Calculated properties

compound & space group & theory & unit cell volume (Z = 1) [Å³] \\
\hline
Be$_{13}$C$_5$N$_2$ & P4/mmm, #123 & r2SCANh & 144.4 \\